DFT results

[vdW-DF-cx] hexagonal SnSSe (P6₃mc): volume of the conventional unit cell (6 atoms) = 146.3 Å³
[r2SCAN] tetragonal intermetallic Mg₂ZrCu (P4/mmm): conventional cell volume = 74.65 Å³, number of formula units Z = 1
[PBE] Mg2CrMoO8 (I-4m2) (remark: doubtful): cell volume (24 atoms) = 293.4 Å³
[r2SCAN] AsNO (Cc): unit cell volume = 178.9 Å³, number of atoms in the cell = 12
[r2SCAN] D019 Mg₃Al: volume of the unit cell (Z = 2) = 163.8 Å³
[SevenNet-l3i5 (machine-learned potential)] cubic intermetallic Ti₃Sn (Pm3̄m): cell volume V (Z = 1) = 72.35 Å³, volume per atom = 18.09 Å³
[HSE06] monoclinic BaSe₂Te (Cc) (remark: doubtful: it relaxed to a cell whose proportions differ from the given one's by over 8%): cell volume (Z = 4) = 614.8 Å³
[r2SCAN+rVV10] orthorhombic sodium palladium arsenide (Na₂PdAs₂) (Cmcm): volume of the conventional unit cell (20 atoms) = 446.0 Å³